First-principles data

rhombohedral Ni₃Pr(101̄1) (space group No. 166); r2SCAN; E_vac − EF: 2.86 eV
orthorhombic Ag₆Au₅Ga(001) (space group No. 71), 6.0 Å film; r2SCAN+SOC; E_vac − EF: 4.59 eV
rhombohedral AlHf₂Mn₃(213̄1) (space group No. 166); r2SCAN; E_vac − EF: 3.74 eV
BaNiSn3 (space group I4mm), (001) surface, ending in half a plane of Ba over Sn; r2SCAN; E_vac − EF: 2.62 eV